Simulation summary

| formula | symmetry | functional | formation energy [eV/atom] | expt. |
|---|---|---|---|---|
| GaZrMg | I4/mmm, no. 139 | r²SCAN | -0.43 | - |
| In5NiRh4 | P4/mmm, no. 123 | GGA-PBEsol | -0.37 | - |
| PdRb2F6 | P63mc, no. 186 | r2SCAN+rVV10 | -2.38 | - |
| CrAsO4 | Cmmm | r2SCAN+U | -1.81 | CrAsO4 (phase not stated): formation enthalpy -1062.1 kJ/mol (298.15 K) |
| Co2NbMg | Fm-3m, no. 225 | PET-OMat-S (machine-learned potential) | -0.07 | - |
| A15 V3Sb | Pm-3n | r²SCAN | -0.27 | - |
| Ag4BrCl2F | Pmn21, no. 31 | r2SCAN+rVV10 | -0.68 | - |
| TiCo2P2 | I4/mmm | optPBE-vdW | -0.70 | - |
| VB4 | Immm, no. 71 | optB88-vdW | -0.30 | - |
| Pt4Pd5Si4 | I4/m, no. 87 | r²SCAN | -0.61 | - |
| C12H16Cl4N2O6Pt | P-1, no. 2 | r2SCAN+rVV10 | -0.52 | - |
| Al4RhNiSc2 | Amm2, no. 38 | r²SCAN | -0.77 | - |
| AuNa2Rb3P2 | P63/mmc, no. 194 | r2SCAN+rVV10 | -0.45 | - |
| SrO | P63/mmc, no. 194 | RPA@r2SCAN | -2.94 | SrO (Fm-3m): formation enthalpy -592.3 kJ/mol (298 K) |
| Pb2Ba5Te4 | R-3m, no. 166 | optB86b-vdW | -1.48 | - |
| TaBaNO2 | P4/mmm, no. 123 | GGA-PBEsol | -2.46 | - |
| RuTc3Y2 | P63/mmc, no. 194 | r²SCAN | -0.24 | - |
| ZnRhZr4 | P4/mmm, no. 123 | r²SCAN | -0.41 | - |
| Ga3CuP2Se2 | P-4m2, no. 115 | r²SCAN | -0.54 | - |
| GaLaTe3 | Cmcm, no. 63 | r2SCAN+rVV10 | -1.02 | - |
| CaMnTi2O6 | P42mc | r2SCAN+U | -3.13 | - |
| Sr3SbAs | Pmmn, no. 59 | r2SCAN+rVV10 | -1.30 | - |
| AlNi3Ta2 | P63/mmc, no. 194 | r²SCAN | -0.37 | - |
| Hf3S4Te2 | P3m1, no. 156 | r2SCAN+D3(BJ) | -1.57 | - |